According to r²SCAN, the niobium-magnesium pair (NbHf–MgHf) in monoclinic HfO$_{2}$ (remark: the host may rearrange around Mg_Hf–Nb_Hf(+1)) has a metastable (1+/0) donor level above the valence band of 0.40 eV.